cadmium beryllium telluride (Cd$_3$BeTe$_4$) [P$\bar{4}$3m, cubic] / r2SCAN+rVV10 and r2SCAN (remark: signs depend on the cell's orientation) / piezoelectric modulus d$_{14}$ 2.3 pC/N
FeSi4As4 [P1] / r2SCAN (remark: signs depend on the cell's orientation) / piezoelectric modulus d$_{21}$ -0.5 pC/N / piezoelectric modulus d$_{22}$ 0.5 pC/N / piezoelectric modulus d$_{23}$ 0.4 pC/N / piezoelectric modulus d$_{24}$ -0.1 pC/N / piezoelectric modulus d$_{25}$ 0.5 pC/N / piezoelectric modulus d$_{26}$ 0.6 pC/N
magnesium vanadium tungsten oxide (Mg$_2$VWO$_6$) [P1, triclinic] / r2SCAN+U and HSE06 (remark: signs depend on the cell's orientation) / piezoelectric modulus d$_{31}$ 2.2 pC/N / piezoelectric modulus d$_{32}$ 0.7 pC/N / piezoelectric modulus d$_{33}$ -2.7 pC/N / piezoelectric modulus d$_{34}$ -2.7 pC/N / piezoelectric modulus d$_{35}$ -2.6 pC/N / piezoelectric modulus d$_{36}$ 1.2 pC/N
SbPS [P1, triclinic] / r2SCAN+rVV10 and r2SCAN (remark: signs depend on the cell's orientation) / piezoelectric modulus d$_{11}$ -21.2 pC/N / piezoelectric modulus d$_{12}$ 2.3 pC/N / piezoelectric modulus d$_{13}$ 6.1 pC/N / piezoelectric modulus d$_{14}$ 0.9 pC/N / piezoelectric modulus d$_{15}$ 3.1 pC/N / piezoelectric modulus d$_{16}$ -9.5 pC/N
ScSbSe$_3$ [R3m, rhombohedral] / r2SCAN+rVV10 and r2SCAN (remark: signs depend on the cell's orientation) / piezoelectric modulus d$_{15}$ 15.9 pC/N / piezoelectric modulus d$_{22}$ 17.4 pC/N / piezoelectric modulus d$_{31}$ 2.1 pC/N / piezoelectric modulus d$_{33}$ 15.2 pC/N
kesterite-type ZnCu$_2$GeS$_4$ / r2SCAN (remark: signs depend on the cell's orientation) / piezoelectric modulus d$_{14}$ -2.0 pC/N / piezoelectric modulus d$_{15}$ -0.5 pC/N / piezoelectric modulus d$_{31}$ -0.9 pC/N / piezoelectric modulus d$_{36}$ -1.8 pC/N